First-principles data

crystal	space group	case	theory	mean relative phonon linewidth at room temperature (BTE, r2SCAN+U) [%]
Mg4VO5	R-3m	temperature: 300	Boltzmann equation in r²SCAN+U	0.64